Simulation summary

crystal; space group; system; functional; surface electron affinity [eV]
ordered Ge0.6Si0.4(001) slab; I41/amd, no. 141; H-passivated thin film, t = 20.9 Å; DFT (PBEsol); 3.96
CuIn2AsS2; I-4m2; (100) surface, 10.2 Å film; hybrid DFT (HSE06); 4.47